Calculated properties

According to r²SCAN with HSE06 band edges, substitutional Mg on the Y site in La$_{3}$YO$_{6}$ [Ia$\bar{3}$, no. 206] (at the chemical potential limit most favorable to the defect) (remark: further charges may be stable) has a formation energy with Fermi level at valence band top (charge +1) of 1.81 eV, a formation energy with Fermi level at valence band top (charge 0) of 2.66 eV and a formation energy with Fermi level at valence band top (charge -1) of 3.71 eV.
According to r²SCAN with HSE06 band edges, substitutional N on the Sb site in Ti$_{2}$Ni$_{2}$GaSb [I$\bar{4}$2d, no. 122] (at the chemical potential limit most favorable to the defect) (remark: further charges may be stable) has a formation energy with Fermi level at valence band top (charge +2) of 6.34 eV, a formation energy with Fermi level at valence band top (charge 0) of 6.09 eV, a formation energy with Fermi level at valence band top (charge -1) of 6.60 eV, a formation energy with Fermi level at valence band top (charge -3) of 8.21 eV and a formation energy with Fermi level at valence band top (charge -4) of 9.16 eV.